[r2SCAN + SOC] CaAl2O4 (P63), holes: highest power factor over relaxation time (300 K) = 5.4 ×10¹⁰ W/(m K² s)
[DFT (r2SCAN)] intermetallic MnBe (Pm3̄m, no. 221), (210) surface: work function = 4.21 eV
[vdW-DF3-opt1] intermetallic CuIn₅ (P4/mmm, no. 123), -1.5% biaxial strain in the (100) plane: volume = 22.7 Å³ per atom
[DFT (r2SCAN)] Ta3Ge (I-4): percent change of axes for 1 percent of volume (a) = 0.35, percent change of axes for 1 percent of volume (c) = 0.31
[DFT (r2SCAN)] intermetallic RhPt₅ (C2/m, no. 12) (remark: without LO-TO splitting): top optical phonon = 205 cm⁻¹
[DFT (PBEsol)] ZrNbRh6 (P63/mmc), neutral Zr vacancy, 48-atom cell, from the pure elements: defect formation energy = 5.49 eV
[r2SCAN+rVV10] Fm-3m NiO(100) on P-4m2 InGaP2(001) [zincblende (100)]: work of separation = 1.12 J/m², shortest distance across = 1.94 Å, interface dipole = -0.654 eV
[hybrid DFT (HSE06)] ZnAlSbTe (R3m, no. 160), substitutional F on the Te site: transition level above valence band (+1/-1) = 1.26 eV, transition level below conduction band (+1/-1) = 0.79 eV, transition level above valence band (-1/-3) = 2.03 eV, transition level below conduction band (-1/-3) = 0.02 eV
[DFT (r2SCAN)] Zr₃Ir₂PdZnGa₂ (Amm2, no. 38): interband ε2 (0.5 eV) = 92, interband ε2 (0.75 eV) = 40, interband ε2 (1 eV) = 21, interband ε2 (1.25 eV) = 19, interband ε2 (1.5 eV) = 19, interband ε2 (2 eV) = 23
[DFT (r2SCAN)] cesium yttrium niobium oxide (Cs₃YNb₂O₈) (P3̄m1, no. 164): mean electronic relative permittivity = 3.161, long-wavelength refractive index (mean over directions) = 1.778, birefringence (extraordinary less ordinary index) = -0.012
[DFT (r2SCAN)] Ca₂PO₃N (Pnma, no. 62): electron density of states mass = 0.62 m_e, effective density of conduction states at 300 K = 1.2e+19 per cm³, distance to the next conduction band = 0.22 eV, hole mass = 1.3 m_e, hole density of states mass = 2.7 m_e, effective density of valence states at 300 K = 1.1e+20 per cm³
[DFT (r2SCAN)] intermetallic BaAg₃Au₂ (P6/mmm, no. 191): plasma frequency = 5.52 eV, rms Fermi velocity = 6.84 ×10⁵ m/s, resistivity times mean free path = 14.2 ×10⁻¹⁶ Ω m², lowest plasma frequency = 4.00 eV, highest plasma frequency = 7.72 eV, resistivity times mean free path along best axis = 8.55 ×10⁻¹⁶ Ω m²
[hybrid DFT (HSE06)] intermetallic Ta₈Pd (I4/mmm, no. 139), (100) surface, 9.6 Å film: theoretical band gap = 0.00 eV
[DFT (r2SCAN)] intermetallic MoZn₆ (Fm3̄m, no. 225): rms displacement along one axis at 298 K (Mo) = 0.062 Å, rms displacement along one axis at 298 K (Zn) = 0.096 Å
[r2SCAN+rVV10] glassy Si₁₁As₆Se₈₃ (remark: a learned potential made the glass): mean Born charge (As) = 1.63 e, mean Born charge (Se) = -0.42 e, mean Born charge (Si) = 2.31 e
[PET-OMAD-S (machine-learned potential)] intermetallic Pd₅Ga (Pmmn, no. 59): volume = 14.4 Å³ per atom
[DFT (r2SCAN)] calcium platinum germanide (CaPt₄Ge₂) (P4₂/mnm, no. 136): plasma frequency = 3.83 eV, rms Fermi velocity = 4.77 ×10⁵ m/s, resistivity times mean free path = 17.5 ×10⁻¹⁶ Ω m², lowest plasma frequency = 2.98 eV, highest plasma frequency = 5.13 eV, resistivity times mean free path along best axis = 10.8 ×10⁻¹⁶ Ω m²
[DFT (r2SCAN)] intermetallic NiCu₁₂Au₃ (P4/mmm, no. 123): energy of formation = -0.03 eV per atom
[DFT (r2SCAN)] zirconium tin silicide (Zr₅SnSi₂) (I4/mcm, no. 140): volume = 20.3 Å³ per atom
[hybrid DFT (HSE06)] indium scandium nitride (In₂Sc₃N₅) (C2/m, no. 12): theoretical band gap = 2.30 eV
[G0W0 from r2SCAN+U] BaFeTeO₆ (P312, no. 149), start: r²SCAN+U: band gap by G0W0 from r2SCAN+U = 1.61 eV, least direct gap within one spin by G0W0 from r2SCAN+U = 1.73 eV, splitting of the conduction edge between the spins by G0W0 from r2SCAN+U = 1.12 eV, splitting of the valence edge between the spins by G0W0 from r2SCAN+U = 1.08 eV
[DFT (r2SCAN)] Sr2PbF6 (Immm), at 300 K: lattice thermal conductivity within one 100 nm grain (a) = 2.5 W/(m K), lattice thermal conductivity within one 100 nm grain (b) = 1.8 W/(m K), lattice thermal conductivity within one 100 nm grain (c) = 1.7 W/(m K)
[DFT (LDA)] intermetallic SrYZn₂Ga₂ (P3̄m1, no. 164): density of states within about 0.2 eV of the Fermi level = 0.416 states/eV per atom
[r2SCAN with HSE06 band edges] Mg2Si2As3P (C2), P vacancy (remark: further charges may be stable): unpaired electrons (charge +3) = 0.00, unpaired electrons (charge +1) = 0.00, unpaired electrons (charge 0) = 1, unpaired electrons (charge -1) = 0.00